DFT results

| formula | symmetry | case | method | remark | result |
|---|---|---|---|---|---|
| matlockite (PbFCl) | P4/nmm | - | DFT (PBE) | doubtful | hole mass (harmonic mean over directions) 0.951 m_e |
| anti-CdCl2-type caesium oxide | - | - | DFT-LDA | - | hole mass (harmonic mean over directions) 1.468 m_e |
| fluorite CdF2 | Fm-3m | -4.5% uniaxial strain along [110] | vdW-DF-C09 | doubtful | hole mass (harmonic mean over directions) 2.829 m_e |
| cubic rubidium selenide | - | under 0.5 GPa | DFT (PBEsol) | doubtful | hole mass (harmonic mean over directions) 2.253 m_e |
| ordered Ga$_{0.5}$Al$_{0.5}$N | P3m1 | - | PBEsol+D3(BJ) | - | hole mass (harmonic mean over directions) 0.715 m_e |
| calcium cyanamide (CaCN$_{2}$) | R$\bar{3}$m | +1.6% biaxial strain in (0001), no Poisson relaxation | DFT (PBEsol) | - | hole mass (harmonic mean over directions) 0.846 m_e; energy relative to the unstrained cell 2.744 meV/atom; mean in-plane stress, positive in tension 2.104 GPa |
| Ag6 Ge1 Mo1 S8 | Pm | - | r2SCAN+rVV10 | doubtful | hole mass (harmonic mean over directions) 0.762 m_e |
| 2H-tungsten telluride | - | free-standing 2D crystal, 2L | revPBE | - | hole mass (harmonic mean over directions) 0.417 m_e |
| Ga1 N2 Y1 | P$\bar{4}$m2 | -3% biaxial strain in (001), no Poisson relaxation | DFT-LDA | - | hole mass (harmonic mean over directions) 1.211 m_e |
| Ca1 O4 Zn3 | I$\bar{4}$2m | - | PBE+D4 | - | hole mass (harmonic mean over directions) 1.041 m_e |
| Mo1 S2 Se2 W1 | P3m1 | ε$_{biax}$ = -0.5% in the (0001) plane | GFN1-xTB (tight binding) | - | hole mass (harmonic mean over directions) 0.681 m_e; energy relative to the unstrained cell 0.525 meV/atom; mean in-plane stress, positive in tension -0.957 GPa |
| Al1 N2 Y1 | P3m1 | - | DFT (PBEsol) | - | hole mass (harmonic mean over directions) 1.957 m_e; shear modulus (Hill average) 42.27 GPa; Young's modulus (Hill average) 115.1 GPa; elastic constant C11 199.6 GPa; elastic constant C12 93.21 GPa |